DFT results

* alpha-tin(II) oxide (space group P4/nmm), nearest-neighbor F_{O}–F_{O} pair: HSE06 complex binding energy (positive = bound) for (F_{O}-F_{O})^{2+} formed from F_{O}^{+} + F_{O}^{+} -0.14 eV
* PbUSn2S6 (space group R3): r2SCAN+rVV10 formation energy from the elements -0.79 eV per atom
* NaBa3NbS6 (space group R-3c): r2SCAN+rVV10 ⟨q_Bader⟩(Na) 0.86 e, ⟨q_Bader⟩(Ba) 1.49 e, ⟨q_Bader⟩(Nb) 2.12 e, ⟨q_Bader⟩(S) -1.24 e
* NiAuF (space group Cmc2_1): r2SCAN formation energy from the elements -0.85 eV per atom
* Zn3GaAl3 (space group R-3): r2SCAN mean atomic volume 15.5 Å3/atom
* Ca2CoGa4Ge2 (space group I4/mmm): r2SCAN mean imaginary part of the interband dielectric function from 800 to 2500 nm 26
* elpasolite caesium lithium yttrium chloride (space group Fm-3m), mobile electrons: HSE06 with spin–orbit coupling Seebeck coefficient (1e+18 cm⁻³ doping, 300 K) -635 uV/K, Seebeck coefficient (1e+19 cm⁻³ doping, 300 K) -437 uV/K, Seebeck coefficient (1e+20 cm⁻³ doping, 300 K) -248 uV/K, Seebeck coefficient (1e+21 cm⁻³ doping, 300 K) -99 uV/K
* Ni3In2Sn (space group P6/mmm): r2SCAN+SOC calculated electronic band gap 0.00 eV
* T2-MgAl2C2 (space group P-3m1), Mg_{Al} defect: DD-RSH-CAM (remark: further charges may be stable) (-/0) charge transition level above the VBM 0.15 eV, (-/0) charge transition level below the CBM 2.48 eV
* Pd3TlH (space group Pm-3m), p-type carriers: r2SCAN with spin–orbit coupling (remark: The undoped crystal's own electrons and holes change the coefficient by 10 μV/K or more up to 10²¹ per cm³ at 300 K, up to 10²¹ at 600 K and up to 10²¹ at 900 K, and the second set's often at heavier doping and lower temperature too. Those values hang on the overlap, and on giving electrons and holes the same relaxation time. r2SCAN can close a real gap. HSE06 gives these bands no gap) maximum S²σ/τ at 300 K 1.2 ×10¹⁰ W/(m K² s), maximum S²σ/τ at 600 K 4.5 ×10¹⁰ W/(m K² s), maximum S²σ/τ at 900 K 8.7 ×10¹⁰ W/(m K² s)
* Cu2CdSiSeS3 (space group Cm), Al_{Si} defect: r2SCAN with HSE06 band edges (-/0) charge transition level above the VBM 0.12 eV, (-/0) charge transition level below the CBM 1.97 eV
* Ba6La2Al4O15 (space group Cc): a fit to the RPA's screening (on r2SCAN's bands) range-separation parameter μ 1.37 Å⁻¹